{"compound": "Ba₃BN₃", "space_group": "Pmma, no. 51", "method": "r²SCAN", "volume of the unit cell [Å³]": 295.3, "number of atoms in the cell": 14}
{"compound": "Fe2Si8As3P5", "space_group": "P1", "method": "r²SCAN", "cell volume V [Å³]": 299.0, "number of formula units Z": 1}
{"compound": "SnAlPd₄Y₂", "space_group": "P3̄m1, no. 164", "method": "r²SCAN", "volume of the unit cell (8 atoms) [Å³]": 155.9, "volume per atom [Å³]": 19.49}
{"compound": "LaFI₂", "space_group": "R3m, no. 160", "method": "vdW-DF-cx", "cell volume V (hexagonal axes, 12 atoms) [Å³]": 370.4}
{"compound": "Al₄PNSb₂", "space_group": "P4̄m2, no. 115", "method": "LDA", "unit cell volume [Å³]": 162.4, "number of formula units Z": 1, "volume per atom [Å³]": 20.30}
{"compound": "Au₂AgNa₃C₆", "space_group": "C2/m, no. 12", "method": "r²SCAN+rVV10", "unit cell volume [Å³]": 423.0, "number of atoms in the cell": 24}
{"compound": "CoNiCuAl", "space_group": "P4mm", "method": "PBEsol", "unit-cell volume [Å³]": 45.70, "number of formula units Z": 1}
{"compound": "hcp Pt", "method": "r²SCAN+rVV10", "volume of the unit cell [Å³]": 30.44, "number of atoms in the cell": 2, "volume per atom [Å³]": 15.22}